Calculated properties

compound & symmetry & method & conventional cell volume [Å³] & number of atoms in the cell \\
\hline
Nd$_{2}$BeTiO$_{6}$ & C2/m & r2SCAN & 214.6 & 20 \\